{"compound": "HoAl₃", "space_group": "R-3m", "method": "r2SCAN meta-GGA", "reflectance (450 nm) [%]": 63, "reflectance (550 nm) [%]": 60, "reflectance (633 nm) [%]": 58, "reflectance (650 nm) [%]": 58}
{"compound": "SrRuIrGa2", "space_group": "I-4m2", "method": "r2SCAN meta-GGA", "reflectance (450 nm) [%]": 45, "reflectance (550 nm) [%]": 46, "reflectance (633 nm) [%]": 48, "reflectance (650 nm) [%]": 50}
{"compound": "Sc2RuZn3", "space_group": "P63/mmc", "method": "r2SCAN meta-GGA", "reflectance (450 nm) [%]": 56, "reflectance (550 nm) [%]": 57, "reflectance (633 nm) [%]": 57, "reflectance (650 nm) [%]": 57}
{"compound": "ScCu₆In₆", "space_group": "Immm", "method": "r2SCAN meta-GGA", "reflectance (450 nm) [%]": 67, "reflectance (550 nm) [%]": 61, "reflectance (633 nm) [%]": 58, "reflectance (650 nm) [%]": 58}
{"compound": "Ta3Nb4", "space_group": "I4/mmm", "method": "r2SCAN meta-GGA", "reflectance (450 nm) [%]": 50, "reflectance (550 nm) [%]": 45, "reflectance (633 nm) [%]": 49, "reflectance (650 nm) [%]": 52}
{"compound": "La₆IrP₂Se₃", "space_group": "C2/m", "method": "r²SCAN+rVV10", "reflectance (450 nm) [%]": 33, "reflectance (550 nm) [%]": 30, "reflectance (633 nm) [%]": 22, "reflectance (650 nm) [%]": 20}
{"compound": "Ca₂Zn₆Al", "space_group": "P-3m1", "method": "r2SCAN meta-GGA", "reflectance (450 nm) [%]": 66, "reflectance (550 nm) [%]": 74, "reflectance (633 nm) [%]": 78, "reflectance (650 nm) [%]": 79}
{"compound": "Sc₂TiN₃", "space_group": "I4/mmm", "method": "r2SCAN meta-GGA", "reflectance (450 nm) [%]": 25, "reflectance (550 nm) [%]": 21, "reflectance (633 nm) [%]": 12, "reflectance (650 nm) [%]": 10}
{"compound": "Y₃Pt₂", "space_group": "R-3", "method": "r2SCAN meta-GGA", "reflectance (450 nm) [%]": 44, "reflectance (550 nm) [%]": 55, "reflectance (633 nm) [%]": 56, "reflectance (650 nm) [%]": 56}
{"compound": "YRu₂RhB₂", "space_group": "Cmmm", "method": "r2SCAN meta-GGA", "reflectance (450 nm) [%]": 49, "reflectance (550 nm) [%]": 43, "reflectance (633 nm) [%]": 47, "reflectance (650 nm) [%]": 49}
{"compound": "Sc₆IrCu₅", "space_group": "Cmmm", "method": "r2SCAN meta-GGA", "reflectance (450 nm) [%]": 31, "reflectance (550 nm) [%]": 40, "reflectance (633 nm) [%]": 50, "reflectance (650 nm) [%]": 51}
{"compound": "TaSeS", "space_group": "P3m1", "method": "r²SCAN+rVV10", "reflectance (450 nm) [%]": 22, "reflectance (550 nm) [%]": 39, "reflectance (633 nm) [%]": 50, "reflectance (650 nm) [%]": 51}